Calculated properties

Task: estimate the GGA-PBEsol result for Fe1 Y1 (P6_3/mmc).
Answer: volume of the unit cell (Z = 2) 77.72 Å³

Q: What does r²SCAN+D4 give for C18H10O2 (P2_1/c)?
A: The volume of the unit cell is 592.0 Å³ and the number of formula units Z is 2.

Task: estimate the r²SCAN result for Cr1 Li1 O4 Rb1 (P6_3).
Answer: volume of the unit cell (14 atoms) 229.0 Å³

Q: What does r²SCAN+rVV10 give for Ba1 Ca1 N4 Si2 (P2_1/c)?
A: The volume of the unit cell is 442.6 Å³ and the number of formula units Z is 4.

Q: What does r²SCAN give for C2 Mg2 Si1 (I-42d)?
A: The volume of the unit cell (20 atoms) is 238.2 Å³ and the volume per atom is 11.91 Å³.

Task: estimate the r²SCAN+rVV10 result for Au1 P2 Rb5 (P6_3/mmc).
Answer: volume of the unit cell 566.9 Å³ and number of formula units Z 2

Q: What does r²SCAN give for Al3 Co1 O6 (R-3)?
A: The volume of the unit cell (hexagonal axes, Z = 6) is 510.6 Å³.

Q: What does DFT-LDA give for Bi2 Ca4 O1 (I4/mmm)?
A: The volume of the unit cell is 348.1 Å³, the number of atoms in the cell is 14 and the volume per atom is 24.86 Å³.

Task: estimate the PBE0 result for Cs2 Er2 O12 Si1 W2 (P2_12_12_1).
Answer: volume of the unit cell 1413 Å³, number of formula units Z 4 and volume per atom 18.59 Å³

Q: What does r²SCAN+rVV10 give for LaAlCl (P-3m1)?
A: The volume of the unit cell is 168.5 Å³ and the number of formula units Z is 2.

Q: What does HSE give for Au1 Li3 (Pm-3m)?
A: The volume of the unit cell (Z = 1) is 62.81 Å³ and the volume per atom is 15.70 Å³.

Q: What does r²SCAN+rVV10 give for TlPbI3 (thallium lead triiodide) (Cmcm)?
A: The volume of the unit cell is 812.4 Å³, the number of atoms in the cell is 20 and the volume per atom is 40.62 Å³.